* Li2GaF5 (P4/mmm): r2SCAN+SOC cell volume (Z = 1) 107.9 Å³, volume per atom 13.49 Å³
* PbCdSnTeSe2 (Cm): PET-OMat-S (machine-learned potential) cell volume (Z = 4) 717.3 Å³
* ZnCrNiO4 (Imma): PBE+U cell volume (Z = 4) 297.1 Å³
* Ca2SnBiN (P4/mmm): r2SCAN meta-GGA cell volume 115.2 Å³, number of formula units Z 1